First-principles data

formula & space group & method & remark & result \\
\hline
Ba$_{3}$ThB$_{24}$ & Im$\bar{3}$m, cubic & r²SCAN & - & net magnetic moment 0.00 μB per formula unit \\
Sc$_{4}$TlS$_{2}$ & Cmcm, orthorhombic & r2SCAN+rVV10 & - & magnetic moment 0.00 μB/formula unit \\
CsTb3Cu8Ge8 & P4/mmm & r²SCAN & 4f moments left out & total spin moment per formula unit 0.00 μB \\
KAgS & Pnma, orthorhombic & GGA-PBE & - & total spin moment 0.00 μB/formula unit \\
K$_{2}$Cd(CO$_{3}$)$_{2}$ & R$\bar{3}$m, rhombohedral & optB86b-vdW & - & total magnetic moment 0.00 μB/formula unit \\
BaAu$_{2}$Se$_{2}$ & C2, monoclinic & r2SCAN+rVV10 & - & net moment m per formula unit 0.00 μB \\
Mn4Pd9O26 & P2/m & r2SCAN+U & the magnetic order is undecided & magnetic moment 12.00 μB/formula unit \\
SnGeP4 & Pbam & r²SCAN & - & total spin moment per formula unit 0.00 μB \\
CoNi2Al & P4/mmm & PBEsol+SOC & - & net moment m per formula unit 1.74 μB \\
ZrAsTe & Immm, orthorhombic & r2SCAN+rVV10 & - & total spin moment 0.00 μB/formula unit \\
HgIF & I212121 & HSE06+D3 & - & total magnetic moment per formula unit 0.00 μB \\
ZnSnSe$_{2}$ & Pna2$_{1}$, orthorhombic & r2SCAN+rVV10 & - & net moment m per formula unit 0.00 μB \\
Ni3Pt & Cmmm & r²SCAN & - & total spin moment per formula unit 2.77 μB \\
HfMnRuRh & F$\bar{4}$3m, cubic & HSE & other calculations of this phase find no net moment & net magnetic moment 4.55 μB/formula unit \\
V$_{2}$NiSn$_{6}$ & I4/mcm, tetragonal & r²SCAN & - & total magnetic moment 0.00 μB per formula unit \\
NaBiTiO$_{4}$ & Pca2$_{1}$, orthorhombic & r2SCAN+rVV10 & - & net magnetic moment 0.00 μB per formula unit \\
KLiVF$_{6}$ & F$\bar{4}$3m, cubic & GGA-PBEsol & another spin order may be lower & net magnetic moment 1.00 μB/formula unit \\
Co6TaGeSi & P-6 & r²SCAN & another spin order may be lower & magnetic moment 4.91 μB/formula unit \\
CoCu$_{5}$Pd$_{3}$ & Imm2, orthorhombic & TM & doubtful: the cells may be in different spin or electronic states, so their differences needn't come from the stated change; another spin order may be lower & net moment 2.23 μB/formula unit \\
MgHgTe$_{2}$ & P$\bar{4}$m2, tetragonal & r2SCAN+rVV10 & - & net moment m per formula unit 0.00 μB \\
Mg$_{2}$ZrAu & P$\bar{3}$m1, trigonal & r²SCAN & the magnetic order is undecided & total magnetic moment per formula unit 0.00 μB \\
Mn$_{2}$FeSi & F$\bar{4}$3m, cubic & r2SCAN+rVV10 & not the ground state & net moment per formula unit 7.93 μB \\
CrV$_{2}$Te$_{4}$ & Cm, monoclinic & r²SCAN & - & total magnetic moment 8.03 μB/formula unit \\
LuCoF$_{6}$ & R$\bar{3}$, rhombohedral & TM & another spin order may be lower & magnetic moment per formula unit 4.0 μB \\
TiPdIn & P6$_{3}$/mmc, hexagonal & r²SCAN & - & total spin moment per formula unit 0.00 μB \\
W$_{4}$CoB & I422, tetragonal & r²SCAN & - & magnetic moment 1.12 μB/formula unit \\
NiVSe$_{2}$ & P2$_{1}$/c, monoclinic & r2SCAN+rVV10 & - & net moment 0.00 μB/formula unit \\
BiVO$_{3}$ & R3c, rhombohedral & vdW-DF-C09 & - & total magnetic moment 2.0 μB per formula unit \\
LuP2O2N3 & P2_1/c & HSEsol & - & total spin moment 0.00 μB per formula unit \\
CsMnBi & P4/nmm, tetragonal & HSE & - & net moment m per formula unit 0.00 μB \\
HfTaN & P4/nmm, tetragonal & r²SCAN & - & total spin moment 0.00 μB per formula unit \\
PbAs2Te4 & C2/m & r2SCAN+rVV10 & - & total magnetic moment 0.00 μB per formula unit \\